With r2SCAN+rVV10, we obtain for the (001) surface of K4Na14Ba9O18 in C2/m a surface ionization potential (semilocal DFT) of 1.71 eV and a surface semilocal EA of -1.31 eV.
Calculations on the (0001) face of gallium vanadate in R3̄, no. 148 with r2SCAN+rVV10 yield a surface ionization potential (semilocal DFT) of 9.38 eV and a surface semilocal EA of 6.26 eV.
With r²SCAN, we obtain for the (101̄) face of Sc₂HfO₅ (scandium hafnium oxide) in C2/c, no. 15 (against: GaAs) (remark: about 0.6 eV less on a face of like energy) a surface ionization potential (semilocal DFT) of 7.24 eV and a surface semilocal EA of 2.59 eV.
With r²SCAN, we obtain for the (001) face of Sr₄Sm₄Ga₃AlO₁₆ in C2, no. 5 (against: CdTe) (remark: 4f levels left out) a surface ionization potential (semilocal DFT) of 4.51 eV and a surface semilocal EA of 0.08 eV.